Simulation summary

Nd3ON2 (space group Immm, no. 71) by r²SCAN → transparency bandwidth above the lowest plasmon energy 0.50 eV, width of the hyperbolic energy window 0.00 eV, chroma √(a*² + b*²) 31, CIELAB L* 32, a* (redness/greenness) 18, b* color value (+ yellow, − blue) -25